Computed values

Q: What does PET-OMat-S (machine-learned potential) give for Mg2Sc4SnSi3 [Amm2]?
A: The volume of the conventional unit cell is 397.9 Å³ and the number of atoms in the cell is 20.

Q: What does HSE06+D3 give for SnGeS2Se2 [P1]?
A: The unit-cell volume (6 atoms) is 139.9 Å³.